First-principles data

Task: estimate the MACE-MPA-0 (machine-learned potential) result for KTaO3 (R3m).
Answer: unit cell volume (hexagonal axes) 196.6 Å³, number of atoms in the cell 15 and volume per atom 13.11 Å³

Q: What does r²SCAN+D3(BJ) give for PtZnC4N4 (P42/mcm)?
A: The unit cell volume (Z = 2) is 379.1 Å³ and the volume per atom is 18.96 Å³.

Q: What does PET-OMat-S (machine-learned potential) give for FeMnGe (iron manganese germanide) (P63/mmc)?
A: The unit cell volume (Z = 2) is 76.80 Å³.

Q: What does DFT (r2SCAN) give for Ag6HgBr8 (Fm-3m)?
A: The unit cell volume (Z = 4) is 1545 Å³.

Task: estimate the vdW-DF-C09 result for InS (indium monosulfide) (P63/mmc).
Answer: unit cell volume 209.5 Å³ and number of formula units Z 4

Task: estimate the r²SCAN0 result for rock-salt lithium chloride (Fm-3m).
Answer: unit cell volume (Z = 4) 132.1 Å³

Task: estimate the DFT (r2SCAN) result for K5InO4 (potassium indium oxide) (Pmmn).
Answer: unit cell volume 420.8 Å³ and number of formula units Z 2

Task: estimate the PET-MAD-S 1.6 (machine-learned potential) result for TaN (P-62m).
Answer: unit cell volume 68.71 Å³, number of formula units Z 3 and volume per atom 11.45 Å³

Task: estimate the DFT (r2SCAN) result for KGeF3 (P21/m).
Answer: unit cell volume (10 atoms) 184.0 Å³

Q: What does PET-OMat-S (machine-learned potential) give for ordered Cr2Al0.5Ga0.5 (P4/nmm)?
A: The unit cell volume is 152.0 Å³, the number of atoms in the cell is 12 and the volume per atom is 12.67 Å³.

Task: estimate the SCAN result for YbCl2 (Pbca).
Answer: unit cell volume (24 atoms) 595.7 Å³ and volume per atom 24.82 Å³

Task: estimate the DFT (r2SCAN) result for BaGaBO3F2 (P63/m).
Answer: unit cell volume (Z = 2) 199.0 Å³ and volume per atom 12.44 Å³

Q: What does rev-vdW-DF2 give for Sb2S2Se (R-3m)?
A: The unit cell volume (hexagonal axes) is 378.6 Å³ and the number of formula units Z is 3.

Task: estimate the DFT (r2SCAN) result for Ag13In2 intermetallic (P-1).
Answer: unit cell volume (15 atoms) 268.1 Å³ and volume per atom 17.87 Å³

Task: estimate the r²SCAN+D4 result for C16H6S6 (C2/c).
Answer: unit cell volume (112 atoms) 1416 Å³

Task: estimate the DFT-PBEsol result for Co7Al intermetallic (Fm-3m).
Answer: unit cell volume 340.3 Å³, number of atoms in the cell 32 and volume per atom 10.63 Å³